Simulation summary

γ-Si$_3$N$_4$
functional: r2SCAN
static relative permittivity: 12.0
expt.: Si3N4 (phase not stated): static permittivity 7 (298 K)

In$_2$O$_3$ [R$\bar{3}$], +1.5% shear strain between [11-20] and [1-100]
functional: PBEsol
remark: doubtful
static relative permittivity: 12.1

Rb$_2$SCl$_6$ [Fm$\bar{3}$m], +1% uniaxial strain along [111], other dimensions held
functional: PBEsol
static relative permittivity: 8.5

Li$_2$PtH$_6$ [Fm$\bar{3}$m]
functional: PBEsol
static relative permittivity: 10.9